1. Ba5Lu2Hf5O18 (P21): HSE06 net magnetic moment 0.00 μB per formula unit